MgSrCs2I6 [Fm-3m] by r²SCAN+rVV10 => mean atoms-in-molecules (AIM) basin volume for Cs 44.6 Å3, mean atoms-in-molecules (AIM) basin volume for Sr 19.4 Å3, mean atoms-in-molecules (AIM) basin volume for Mg 6.4 Å3, mean atoms-in-molecules (AIM) basin volume for I 54.9 Å3
beta-uranium disilicide [P6/mmm] by r2SCAN => magnetization M 0.00 μB/atom
Li2MgTiO4 [I-4m2], neutral Li interstitial, 40-atom cell by r2SCAN => computed largest gap near E_F 2.694 eV, computed occupied-unoccupied gap 0.000 eV
SnSc3Rb3Se8 [R-3m] by r²SCAN+rVV10 => mean atomic volume 28.7 Å^3/atom
In2Ca8Ge [C2/m] by r2SCAN => elastic stiffness constant C11 44.2 GPa, elastic stiffness constant C12 16.7 GPa, elastic stiffness constant C13 15.3 GPa, elastic stiffness constant C22 62.1 GPa, elastic stiffness constant C23 19.1 GPa, elastic stiffness constant C33 50.6 GPa
2D heterostructure SnS2/BiOBr by HSE06 with r²SCAN's spin-orbit shift => computed energy gap of the bottom layer 3.08 eV, computed energy gap of the top layer 2.46 eV
mercury pyroantimonate pyrochlore by r2SCAN => mean atoms-in-molecules (AIM) basin volume for Hg 17.8 Å3, mean atoms-in-molecules (AIM) basin volume for Sb 8.7 Å3, mean atoms-in-molecules (AIM) basin volume for O 12.5 Å3
VIr3 (110) (Pm-3m)/Au (111) (Fm-3m) by r²SCAN+rVV10 => work per unit area to separate the interface into two free surfaces 3.26 J/m2, minimum interfacial distance 2.63 Å, work function of the film minus that of the substrate -0.427 eV
Pm-3m Ca3SnO(110) on F-43m ZnS(110) by r²SCAN+rVV10 => work per unit area to separate the interface into two free surfaces 1.49 J/m2, minimum interfacial distance 2.59 Å, dipole-induced potential shift at the interface -2.70 eV
ScY2Ca3Te6 [C2/m] by r²SCAN+rVV10 => (ρλ)_max (worst transport axis) 33.9 ×10⁻¹⁶ Ω m²
K3HF2 [Immm] by r2SCAN => direction-averaged hole mass m_h (harmonic mean) 2.481 m₀
Cu6Zn3Sn3Se4S8 [Cm], Er on Cu's site, site 4b at 0.34 0.24 0.67, in the growth that favours it most by r²SCAN with HSE06 band edges (remark: further charges may be stable) => formation energy with the Fermi level at midgap 2.27 eV